Calculations on NiMn2Se4 (space group Fd-3m) with DFT (r2SCAN) yield an optical absorption per unit volume of a small spherical particle in water between 400 and 700 nm of 18 μm²/μm³ and an optical absorption per unit volume of a small spherical particle in water between 700 and 1350 nm of 12 μm²/μm³. Calculations on intermetallic ScGa2 (space group No. 141) with DFT (r2SCAN) yield an optical absorption per unit volume of a small spherical particle in water between 400 and 700 nm of 12 μm²/μm³ and an optical absorption per unit volume of a small spherical particle in water between 700 and 1350 nm of 4.6 μm²/μm³. Calculations on Mg3Pt4In (space group I4/mmm) with DFT (r2SCAN) yield an optical absorption per unit volume of a small spherical particle in water between 400 and 700 nm of 18 μm²/μm³ and an optical absorption per unit volume of a small spherical particle in water between 700 and 1350 nm of 5.1 μm²/μm³. Calculations on ZrAuAl (space group P-62m) with DFT (r2SCAN) yield an optical absorption per unit volume of a small spherical particle in water between 400 and 700 nm of 13 μm²/μm³ and an optical absorption per unit volume of a small spherical particle in water between 700 and 1350 nm of 4.0 μm²/μm³. With DFT (r2SCAN), we obtain for intermetallic Sc2RhPtAl4 (space group No. 38) an optical absorption per unit volume of a small spherical particle in water between 400 and 700 nm of 19 μm²/μm³ and an optical absorption per unit volume of a small spherical particle in water between 700 and 1350 nm of 5.6 μm²/μm³. With DFT (r2SCAN), we obtain for Zr2ZnAl (space group P4/mmm) an optical absorption per unit volume of a small spherical particle in water between 400 and 700 nm of 16 μm²/μm³ and an optical absorption per unit volume of a small spherical particle in water between 700 and 1350 nm of 6.2 μm²/μm³. With DFT (r2SCAN), we obtain for intermetallic Cu8Au4In (space group No. 25) an optical absorption per unit volume of a small spherical particle in water between 400 and 700 nm of 23 μm²/μm³ and an optical absorption per unit volume of a small spherical particle in water between 700 and 1350 nm of 3.4 μm²/μm³. Calculations on intermetallic LiCaPb (space group No. 187) with DFT (r2SCAN) yield an optical absorption per unit volume of a small spherical particle in water between 400 and 700 nm of 17 μm²/μm³ and an optical absorption per unit volume of a small spherical particle in water between 700 and 1350 nm of 4.8 μm²/μm³. Calculations on Pd2Cu3Zn3 (space group Pmmm) with DFT (r2SCAN) yield an optical absorption per unit volume of a small spherical particle in water between 400 and 700 nm of 26 μm²/μm³ and an optical absorption per unit volume of a small spherical particle in water between 700 and 1350 nm of 3.4 μm²/μm³. With DFT (r2SCAN), we obtain for Sr2Pd4GaGe3 (space group P-4m2) an optical absorption per unit volume of a small spherical particle in water between 400 and 700 nm of 38 μm²/μm³ and an optical absorption per unit volume of a small spherical particle in water between 700 and 1350 nm of 4.6 μm²/μm³. With DFT (r2SCAN), we obtain for Ti2Mn3Al (space group P63/mmc) an optical absorption per unit volume of a small spherical particle in water between 400 and 700 nm of 13 μm²/μm³ and an optical absorption per unit volume of a small spherical particle in water between 700 and 1350 nm of 3.9 μm²/μm³.